{"formula": "triclinic PN2F5", "sg": "P1", "xc": "HSE06+D3(BJ)", "ΔEf [eV per atom]": -2.05}
{"formula": "cubic potassium silicide", "sg": "P-43n", "xc": "r2SCAN", "ΔEf [eV per atom]": -0.14}
{"formula": "orthorhombic La3GeSi", "sg": "Pmmn", "xc": "r2SCAN", "ΔEf [eV per atom]": -0.73}
{"formula": "tetragonal ordered Cs0.5Rb1.5S", "sg": "P-4m2", "xc": "HSE06", "remark": "doubtful: it includes the strain energy of another functional's geometry", "ΔEf [eV per atom]": -1.07}
{"formula": "trigonal Ba2Sr2Pt2AuZn", "sg": "P3m1", "case": "4:4 superlattice", "xc": "r²SCAN+SOC", "remark": "doubtful: it includes the strain energy of another functional's geometry", "ΔEf [eV per atom]": -0.62}
{"formula": "Mg2TiIr3", "sg": "Cmmm", "xc": "r2SCAN", "ΔEf [eV per atom]": -0.71}
{"formula": "CaFe2O4-type strontium indate", "xc": "r2SCAN", "ΔEf [eV per atom]": -2.24}
{"formula": "rhombohedral Sc4CuAuZnAl", "sg": "R3m", "case": "1:1 superlattice", "xc": "r²SCAN+SOC", "remark": "doubtful: it includes the strain energy of another functional's geometry", "ΔEf [eV per atom]": -0.52}
{"formula": "Yb2PI", "sg": "R-3m", "xc": "r²SCAN+rVV10", "ΔEf [eV per atom]": -1.62}
{"formula": "tetragonal Ba4Pd4Ga", "sg": "P4_2/n", "xc": "r2SCAN", "ΔEf [eV per atom]": -0.56}
{"formula": "cubic Ni6BBi2", "sg": "Fm-3m", "xc": "TM", "ΔEf [eV per atom]": 0.01}
{"formula": "tetragonal calcium acetylide", "sg": "I4/mmm", "expt.": "formation enthalpy -59.8 kJ/mol, or -0.207 eV/atom (C11, 298 K)", "xc": "PBEsol", "ΔEf [eV per atom]": 0.07}
{"formula": "Ba3CoSn2O9", "sg": "P-3m1", "xc": "r²SCAN+U", "ΔEf [eV per atom]": -2.26}
{"formula": "trigonal Li2PaBr6", "sg": "P-31m", "xc": "r²SCAN+rVV10", "ΔEf [eV per atom]": -1.72}
{"formula": "orthorhombic La5Al2Se2", "sg": "Cmce", "xc": "r²SCAN+rVV10", "ΔEf [eV per atom]": -1.14}
{"formula": "tetragonal LaMgRhSi2", "sg": "I-4m2", "xc": "r2SCAN", "ΔEf [eV per atom]": -0.78}
{"formula": "tetragonal Ti2Mn2CoRhSi2", "sg": "P-4m2", "xc": "r2SCAN", "ΔEf [eV per atom]": -0.62}
{"formula": "TiNiPtAl", "sg": "F-43m", "xc": "r2SCAN", "ΔEf [eV per atom]": -0.84}
{"formula": "tetragonal YRuSi3", "sg": "I4mm", "xc": "r2SCAN", "ΔEf [eV per atom]": -0.69}
{"formula": "K2ErTmTe4", "sg": "P2/m", "xc": "r²SCAN+rVV10", "ΔEf [eV per atom]": -1.63}
{"formula": "cubic RbSrBO3", "sg": "P2_13", "xc": "r2SCAN", "ΔEf [eV per atom]": -2.68}
{"formula": "monoclinic Tl3Ba2PaO6", "sg": "C2/m", "xc": "r2SCAN", "ΔEf [eV per atom]": -2.36}
{"formula": "rhombohedral Cs8AuTl6In5", "sg": "R-3", "xc": "r²SCAN+rVV10", "ΔEf [eV per atom]": -0.27}
{"formula": "tetragonal PdAuSb", "sg": "I4mm", "xc": "r2SCAN", "ΔEf [eV per atom]": -0.15}